DFT results

Formula, Space group, Method, Result
orthorhombic Y3Cu9Zn2, No. 71, r²SCAN, EFG V_zz (Zn) 4.66 ×10²¹ V/m²; quadrupole asymmetry parameter for zinc 0.39; Zn quadrupolar coupling constant C_Q (absolute value) 13.7 MHz; max. NQR freq. (Zn) 4.01 MHz
PbNbS2, P63/mmc, r²SCAN, EFG V_zz (S) 0.79 ×10²¹ V/m²; quadrupole asymmetry parameter for sulfur 0.00; S quadrupolar coupling constant C_Q (absolute value) 1.33 MHz; max. NQR freq. (S) 0.664 MHz
V4MnRh5, P4/mmm, r²SCAN, EFG V_zz (Mn) -0.95 ×10²¹ V/m²; quadrupole asymmetry parameter for manganese 0.00; Mn quadrupolar coupling constant C_Q (absolute value) 7.60 MHz; max. NQR freq. (Mn) 2.28 MHz
monoclinic FrCoVF6, No. 12, r²SCAN+U, EFG V_zz (Fr) -2.03 ×10²¹ V/m²; quadrupole asymmetry parameter for francium 0.51; EFG V_zz (Co) 8.97 ×10²¹ V/m²; quadrupole asymmetry parameter for cobalt 0.55; Co quadrupolar coupling constant C_Q (absolute value) 91.1 MHz; max. NQR freq. (Co) 18.9 MHz
hexagonal Mn4AuGeN2, No. 187, r²SCAN, EFG V_zz (Ge) -15.7 ×10²¹ V/m²; quadrupole asymmetry parameter for germanium 0.42; Ge quadrupolar coupling constant C_Q (absolute value) 74.4 MHz; max. NQR freq. (Ge) 12.2 MHz; EFG V_zz (N) 0.41 ×10²¹ V/m²
monoclinic Bi3TiSbO9, No. 4, r²SCAN, EFG V_zz (Ti) 1.85 ×10²¹ V/m²; quadrupole asymmetry parameter for titanium 0.69; Ti quadrupolar coupling constant C_Q (absolute value) 11.0 MHz; max. NQR freq. (Ti) 2.25 MHz; EFG V_zz (Sb) -8.28 ×10²¹ V/m²; quadrupole asymmetry parameter for antimony 0.38
orthorhombic Ti2NbSi6, No. 21, r²SCAN, EFG V_zz (Ti) 1.34 ×10²¹ V/m²; quadrupole asymmetry parameter for titanium 0.72; Ti quadrupolar coupling constant C_Q (absolute value) 7.99 MHz; max. NQR freq. (Ti) 1.62 MHz; EFG V_zz (Nb) -1.21 ×10²¹ V/m²; quadrupole asymmetry parameter for niobium 0.69
rhombohedral Ti3PtN, No. 167, r²SCAN, EFG V_zz (Ti) -6.51 ×10²¹ V/m²; quadrupole asymmetry parameter for titanium 0.10; Ti quadrupolar coupling constant C_Q (absolute value) 38.9 MHz; max. NQR freq. (Ti) 8.32 MHz; EFG V_zz (N) 0.12 ×10²¹ V/m²; quadrupole asymmetry parameter for nitrogen 0.00
rhombohedral Li4Pd3Si, No. 155, r²SCAN, EFG V_zz (Si) 1.70 ×10²¹ V/m²; quadrupole asymmetry parameter for silicon 0.00
La2Ir3PtSb4, P-4m2, r²SCAN, EFG V_zz (La) -1.12 ×10²¹ V/m²; La quadrupolar coupling constant C_Q (absolute value) 5.58 MHz; max. NQR freq. (La) 1.19 MHz
tetragonal MoCrRh2, No. 139, r²SCAN, EFG V_zz (Mo) 1.02 ×10²¹ V/m²; quadrupole asymmetry parameter for molybdenum 0.00; Mo quadrupolar coupling constant C_Q (absolute value) 0.541 MHz; max. NQR freq. (Mo) 0.162 MHz; EFG V_zz (Cr) -0.64 ×10²¹ V/m²; quadrupole asymmetry parameter for chromium 0.00
Ba4CeS6, R-3c, r²SCAN+rVV10, EFG V_zz (Ce) -1.03 ×10²¹ V/m²; quadrupole asymmetry parameter for cerium 0.00; EFG V_zz (S) 1.27 ×10²¹ V/m²; quadrupole asymmetry parameter for sulfur 0.66; S quadrupolar coupling constant C_Q (absolute value) 2.12 MHz; max. NQR freq. (S) 1.14 MHz